Calculations on monoclinic W3Ca2O8 in Cm (600 K) with r2SCAN+U yield a lattice component of thermal conductivity (κ_l) of 5.0 W/mK, an isotopically pure lattice thermal conductivity of 5.0 W/mK, a lattice thermal conductivity including grain-boundary scattering (100 nm grains) of 3.5 W/mK, a thermal diffusivity of the lattice of 1.6 mm²/s, an isochoric heat capacity per unit volume of 3.03 MJ/(m³ K) and a specific-heat-weighted anharmonic phonon linewidth in percent of frequency of 2.5.